1. hexagonal HfAs [P-6m2, no. 187]: r²SCAN+rVV10 unit-cell volume 39.66 Å³, number of formula units Z 1, volume per atom 19.83 Å³
2. cubic NaCaSb [F-43m, no. 216]: LDA volume of the unit cell (12 atoms) 371.8 Å³
3. rhombohedral InAlPSb [R3m, no. 160]: GGA-PBEsol unit cell volume (hexagonal axes) 324.1 Å³, number of formula units Z 3
4. tetragonal CuAlTe2 [P-4m2, no. 115]: r²SCAN+rVV10 unit-cell volume 108.0 Å³, number of formula units Z 1
5. monoclinic HfNb2TiC4 [P2/m, no. 10]: GGA-PBEsol volume of the unit cell (8 atoms) 88.34 Å³, volume per atom 11.04 Å³
6. monoclinic C8H20Cl4CuN2O4 [P2_1/c, no. 14]: r²SCAN+rVV10 unit cell volume 783.1 Å³, number of formula units Z 2
7. orthorhombic SnGeSe4 [Cmmm, no. 65]: r²SCAN+rVV10 volume of the unit cell 304.8 Å³, number of formula units Z 2
8. hexagonal Sr3Ag2AuBi3 [P6_3/mmc, no. 194]: r²SCAN conventional cell volume (Z = 2) 542.9 Å³
9. GdOs2Si2 [I4/mmm]: HSE unit-cell volume 168.0 Å³, number of formula units Z 2
10. tetragonal NbAs [I4_1md, no. 109]: GGA-PBE unit-cell volume 141.5 Å³, number of formula units Z 4
11. tetragonal AgIn2BiS2 [I-4m2, no. 119]: GGA-PBEsol volume of the unit cell 337.6 Å³, number of atoms in the cell 12
12. Ag [Fm-3m]: GGA-PBE conventional cell volume (4 atoms) 71.26 Å³, volume per atom 17.82 Å³